Computed values

spinel magnesium thioaluminate | HSEsol | cell volume V (56 atoms) 1033 Å³
NaH (sodium hydride) (Fm-3m, No. 225) | PBEsol | unit cell volume 110.2 Å³ | number of atoms in the cell 8